{"compound": "TiNiRhAl", "space_group": "F-43m", "method": "r²SCAN", "B/G": 2.72, "longitudinal sound velocity [km/s]": 6.28, "vt [km/s]": 3.12, "average sound speed v_avg [km/s]": 3.50, "Debye temperature [K]": 439, "lower limit of lattice thermal conductivity [W/(m·K)]": 1.2}